## Ta13W6Pb (Cmcm)
r2SCAN+rVV10 results
net magnetic moment: 0.00 μB per formula unit

## VFeNi2 (P4/mmm)
DFT-r2SCAN results
net magnetic moment: 0.87 μB per formula unit

## MnRh2Ti (Fm-3m)
DFT-PBEsol results
net magnetic moment: 4.78 μB per formula unit

## HfMo2O6 (P42/mnm)
DFT-r2SCAN results
net magnetic moment: 4.00 μB per formula unit

## NiRu (Pmmn)
DFT-r2SCAN results
net magnetic moment: 0.00 μB per formula unit

## UMoO5 (C2/c)
r2SCAN+U results
net magnetic moment: 2.00 μB per formula unit

## Li2CdSi (F-43m)
r2SCAN+rVV10 results
net magnetic moment: 0.00 μB per formula unit

## PtPd2Ni (Pmm2)
optB88-vdW results
remark: another spin order may be lower
net magnetic moment: 1.70 μB per formula unit

## MnFePtPd9 (P3m1)
DFT-PBEsol results
remark: another spin order may be lower
net magnetic moment: 10.15 μB per formula unit

## MnVSe4 (P2/m)
PBEsol+SOC results
net magnetic moment: 4.09 μB per formula unit

## LaHg2 (P6/mmm)
DFT-r2SCAN results
remark: the magnetic order is undecided
net magnetic moment: 0.00 μB per formula unit

## Ca2PbCl6 (P-31m)
DFT-PBEsol results
net magnetic moment: 0.00 μB per formula unit

## Ni2GaSn2 (P-3m1)
DFT-r2SCAN results
net magnetic moment: 0.00 μB per formula unit

## Pd2Si (P-62m)
revPBE results
net magnetic moment: 0.00 μB per formula unit

## HgCd2 (I4/mmm)
DFT-r2SCAN results
net magnetic moment: 0.00 μB per formula unit

## K2Pb2O3 (R-3m)
DFT-r2SCAN results
net magnetic moment: 0.00 μB per formula unit